{"formula": "Cd2 Mg1 S1 Se2", "sg": "Cmc2_1, #36", "case": "point defect Pm_Cd, optimal growth conditions for forming the defect", "xc": "r2SCAN+rVV10 with HSE06 band edges", "ΔH_f (E_F = E_VBM + E_g/2) [eV]": 0.47}
{"formula": "V2FeNi3", "sg": "P4/mmm", "xc": "DFT-LDA", "formation energy per atom [eV per atom]": -0.16}
{"formula": "Mg4 O5 V1", "sg": "P-3m1, #164", "xc": "r2SCAN+U", "computed smallest valence-to-conduction band separation at the same k-point [eV]": 2.41}
{"formula": "C10H8CdN2O2S2", "sg": "P21/c", "xc": "r2SCAN+rVV10", "effective mass of electrons at an angle of 7° to [10−1] [m_e]": 4.4, "effective mass of electrons at an angle of 14° to [101] [m_e]": 6.7, "effective electron mass in the b direction [m_e]": 24}
{"formula": "SrHf2CoP4", "sg": "P63mc", "xc": "r2SCAN meta-GGA", "average volume per atom [Å³ per atom]": 19.2}
{"formula": "Co1 Fe6", "sg": "R-3, #148", "xc": "r2SCAN meta-GGA", "zz component of the Fe electric-field-gradient tensor in its principal axis system [×10²¹ V/m²]": -1.01, "EFG asymmetry parameter η at the Fe site": 0.51, "zz component of the Co electric-field-gradient tensor in its principal axis system [×10²¹ V/m²]": 2.21, "EFG asymmetry parameter η at the Co site": 0.00, "absolute value of the nuclear quadrupole coupling constant of cobalt [MHz]": 22.4, "maximum cobalt nuclear quadrupole resonance (NQR) frequency [MHz]": 4.80}
{"formula": "ZnGa12Al6", "sg": "R-3", "xc": "r2SCAN meta-GGA", "zz component of the Zn electric-field-gradient tensor in its principal axis system [×10²¹ V/m²]": -1.83, "EFG asymmetry parameter η at the Zn site": 0.00, "absolute value of the nuclear quadrupole coupling constant of zinc [MHz]": 5.39, "maximum zinc nuclear quadrupole resonance (NQR) frequency [MHz]": 1.62, "zz component of the Al electric-field-gradient tensor in its principal axis system [×10²¹ V/m²]": 0.92, "EFG asymmetry parameter η at the Al site": 0.86}
{"formula": "Ge6 S1 Te5", "sg": "P-3m1, #164", "xc": "r2SCAN meta-GGA", "lowest zone-center optical phonon frequency (negative if imaginary) [cm^-1]": -141.9}
{"formula": "Al8 B1 Ir4", "sg": "I4_1/acd, #142", "xc": "r2SCAN meta-GGA", "average volume per atom [Å³ per atom]": 14.7}
{"formula": "δ-NiIn", "xc": "PET-OMAD-S (machine-learned potential)", "Hill shear modulus [GPa]": 38.71, "Hill-averaged Young's modulus [GPa]": 105.3, "single-crystal elastic constant C11 [GPa]": 150.9, "single-crystal elastic constant C12 [GPa]": 113.1, "single-crystal elastic constant C44 [GPa]": 62.35, "largest normal-mode wavenumber at the simulation cell's Brillouin-zone center [cm^-1]": 202.1}
{"formula": "Ca1 Co1 La1 Nb1 O6", "sg": "Pc, #7", "xc": "r2SCAN+U", "largest sphere-integrated spin magnetic moment [Bohr magnetons]": 2.62, "energy change from the most favourable altermagnetic order to the most favourable competing order [meV per magnetic atom]": -5.1}
{"formula": "Cu5Ge2", "sg": "Cmcm", "xc": "r2SCAN meta-GGA", "absorptive part of the interband relative permittivity at 0.5 eV": 139, "absorptive part of the interband relative permittivity at 0.75 eV": 65, "absorptive part of the interband relative permittivity at 1 eV": 29, "absorptive part of the interband relative permittivity at 1.25 eV": 15, "absorptive part of the interband relative permittivity at 1.5 eV": 10, "absorptive part of the interband relative permittivity at 2 eV": 6.9}
{"formula": "B1 Hf4 N3", "sg": "Pm-3m, #221", "xc": "vdW-DF3-opt1", "VRH Poisson's ratio": 0.221, "polycrystalline longitudinal sound velocity [km s⁻¹]": 6.081, "polycrystalline transverse sound velocity [km s⁻¹]": 3.640, "Debye temperature from elastic constants [K]": 525.0}
{"formula": "AgC3O2N4H3", "sg": "P-1", "xc": "r2SCAN+rVV10", "ratio of bulk to shear moduli (K/G)": 2.36, "longitudinal acoustic velocity [km s⁻¹]": 3.66, "v_t [km s⁻¹]": 1.91, "Debye velocity [km s⁻¹]": 2.13, "Debye temperature θ_D [K]": 293, "minimum lattice thermal conductivity κ_min [W/m-K]": 0.89}
{"formula": "manganese metavanadate (MnV2O6)", "sg": "C2/c, #15", "xc": "r2SCAN+U", "energy above the ground-state hull [meV/atom]": 0.0, "crystallographic density D_x [g/cm³]": 3.32}
{"formula": "Sr2GaTaO6", "sg": "I4/m", "case": "Ta vacancy", "xc": "r2SCAN with HSE06 band edges", "zero-phonon transition energy for electron capture by the q = -1 defect [eV]": 3.62, "Franck–Condon relaxation energy on electron trapping by the -1 charge state [eV]": 3.35, "⟨ħω⟩ (e⁻ capture, initial q = -1) [meV]": 50, "lower bound to the Huang-Rhys S factor for electron capture at a centre in charge state -1": 66.9, "classical CC-diagram barrier to nonradiative electron trapping by a defect of charge -1 [eV]": 0.01}